compound; space group; system; functional; result
Ti2MoCo6Ni3; No. 160; -; DFT (r2SCAN); cell volume per atom 11 Å³/atom
Sc4SbTe4; No. 12; -1% uniaxial strain parallel to [001]; PET-MAD-S 1.6 (machine-learned potential); lowest zone-center optical phonon frequency (negative if imaginary) 62.62 cm-1